Calculated properties

At the DFT-r2SCAN level, Cu5Zn4Al (P4/mmm, #123) shows a volume per atom of 12.5 Å^3/atom.
According to DFT-r2SCAN, Co8NiCu6 (P-3m1, #164) has a theoretical density of 9.16 g/cm³, a decomposition energy ΔEd (compound minus competing phases) of 33 meV per atom, a cohesive energy per atom of 4.36 eV/atom and a density of states at the Fermi level of 0.58 per eV per atom.